Calculated properties

formula; symmetry; method; result
Mo1 Se3; C2, #5; r2SCAN+rVV10; cell volume V (96 atoms) 2288 Å³
Ca1 La2 Mg1; Pmm2, #25; MS0; "volume of the conventional unit cell 136.8 Å³; number of formula units Z 1"
Ba1 Pd2 Sb2; P4/nmm, #129; r2SCAN; "unit cell volume 245.5 Å³; number of atoms in the cell 10; volume per atom 24.55 Å³"
Cr1 N4 Ti3; R-3m, #166; PET-OMat-S (machine-learned potential); "unit-cell volume (hexagonal axes) 225.3 Å³; number of formula units Z 3; volume per atom 9.389 Å³"
As2 Ca1 Cu2 Mg1; P-3m1, #164; optPBE-vdW; "conventional cell volume 112.1 Å³; number of formula units Z 1; volume per atom 18.68 Å³"
Al1 Ga1 N3 Sc1; Cm, #8; LDA; unit cell volume (24 atoms) 280.8 Å³
At4 Ba4 Pb1; C2/m, #12; HSE06; cell volume V (18 atoms) 972.6 Å³
B4 La1 Rh4; P4_2/n, #86; r2SCAN; unit-cell volume (18 atoms) 230.4 Å³
Na3Eu3AlP4; P63mc; r2SCAN; unit-cell volume (22 atoms) 537.9 Å³
Co2Pt5Ni3; C2/m; r2SCAN; "unit cell volume 264.7 Å³; number of formula units Z 2; volume per atom 13.24 Å³"
Cu4 Te4 Ti1; I-42m, #121; HISS; volume of the unit cell (18 atoms) 436.2 Å³
TiAl4; I4/m; r2SCAN+SOC; "cell volume V (10 atoms) 158.7 Å³; volume per atom 15.87 Å³"
Ti3Fe; Immm; r2SCAN; volume of the unit cell (8 atoms) 118.6 Å³
Li1 O3 Ru1; R-3, #148; r2SCAN; "unit cell volume (hexagonal axes) 316.8 Å³; number of formula units Z 6"
La1 Lu1 Te6; Amm2, #38; PBE+D3(BJ); unit-cell volume (Z = 2) 475.5 Å³
Ba5 Ga1 Zn4; P4/mmm, #123; PET-MAD-S 1.6 (machine-learned potential); "unit cell volume 337.2 Å³; number of formula units Z 1"
In1 La1 Mg1 Zn2; F222, #22; r2SCAN; "conventional cell volume 1352 Å³; number of atoms in the cell 60"
Al3 B1 N5 Sc1; Cm, #8; r2SCAN; volume of the conventional unit cell (20 atoms) 202.8 Å³
As1 Ga1 P1 Tl1; R3m, #160; r2SCAN; unit cell volume (hexagonal axes, 24 atoms) 602.6 Å³
Ag2 Al1 Li1; Fm-3m, #225; r2SCAN+SOC; unit-cell volume (Z = 4) 248.0 Å³
Ca3PtAl3Ge2; P-62m; r2SCAN; "volume of the conventional unit cell (9 atoms) 182.0 Å³; volume per atom 20.22 Å³"
ordered Sn0.5Ge0.5; P6_3/mmc, #194; PBE; "conventional cell volume 100.6 Å³; number of atoms in the cell 4; volume per atom 25.15 Å³"
C2 Ni1 Y1; Amm2, #38; PBE; "cell volume 97.92 Å³; number of formula units Z 2; volume per atom 12.24 Å³"
hexagonal NbB2; -; HSE06+D3; "unit cell volume 26.43 Å³; number of atoms in the cell 3"